First-principles data

trigonal MgGeN2 (P3m1) | PET-OMAD-S (machine-learned potential) | conventional cell volume (Z = 1): 47.94 Å³
trigonal Mo2SSe2Te (P3m1) | rev-vdW-DF2 | unit-cell volume (6 atoms): 125.5 Å³
Pr2Cd3Sb4 (P3m1) | r²SCAN+rVV10 | cell volume V: 280.0 Å³ | number of atoms in the cell: 9 | volume per atom: 31.11 Å³
tetragonal HfTiO4 (I-4m2) | MACE-MPA-0 (machine-learned potential) | conventional cell volume (12 atoms): 156.2 Å³
rhombohedral ScRuFe2O6 (R3) | DFT (PBEsol) | unit cell volume (hexagonal axes, 30 atoms): 310.9 Å³ | volume per atom: 10.36 Å³
monoclinic Nb2O5 (P2/m) | DFT (PBEsol) | conventional cell volume: 96.17 Å³ | number of formula units Z: 1 | volume per atom: 13.74 Å³
TeSeO4 (Ima2) | r²SCAN+rVV10 | unit cell volume (24 atoms): 363.6 Å³
triclinic BiNiReO6 (P-1) | r²SCAN+U | unit-cell volume (Z = 2): 275.6 Å³ | volume per atom: 15.31 Å³